First-principles data

formula & symmetry & method & remark & result \\
\hline
cubic HgTe & No. 216 & AM05 & - & unit cell volume (8 atoms) 281.3 Å³ \\
O$_{7}$Pb$_{2}$Rb$_{2}$Ti$_{2}$ & No. 164 & r²SCAN & - & unit-cell volume 257.9 Å³; number of atoms in the cell 13 \\
BiHg$_{2}$I$_{2}$ & No. 2 & r2SCAN+rVV10 & - & unit cell volume 360.4 Å³; number of formula units Z 2 \\
C$_{6}$CaY$_{2}$ & No. 139 & r²SCAN & - & unit-cell volume 258.5 Å³; number of atoms in the cell 18 \\
Ni2Cu3Al5 & P4/mmm & GGA-PBE & - & conventional cell volume (Z = 1) 128.5 Å³ \\
Al$_{3}$GaN$_{2}$Sb$_{2}$ & No. 156 & MS1 & doubtful: it relaxed to a cell whose proportions differ from the given one's by over 8% & volume of the unit cell 137.1 Å³; number of formula units Z 1 \\
Mg$_{13}$Nd$_{3}$Tm$_{4}$ & No. 99 & r²SCAN & - & unit cell volume 519.0 Å³; number of formula units Z 1 \\
BaPdZnIn & R3m & r2SCAN-L & - & cell volume V (hexagonal axes) 325.2 Å³; number of atoms in the cell 12 \\
Na3MoN3 & Cc & r²SCAN & - & unit cell volume (56 atoms) 842.2 Å³ \\
Al$_{2}$Mg$_{3}$O$_{6}$ & No. 12 & r2SCAN+U & - & unit cell volume (22 atoms) 202.6 Å³ \\
La$_{8}$NP$_{3}$S$_{3}$ & No. 166 & GGA-PBEsol & - & volume of the conventional unit cell (hexagonal axes, Z = 3) 1188 Å³ \\
Ca3Mg2In3 & Immm & GGA-PBEsol & - & volume of the conventional unit cell (Z = 2) 410.7 Å³; volume per atom 25.67 Å³ \\